DFT results

Mg2CdN2 [I4/mmm]; PBEsol+D3(BJ); density of electronic states g(E) within roughly 0.2 eV on either side of the Fermi level 0.251 states/eV per atom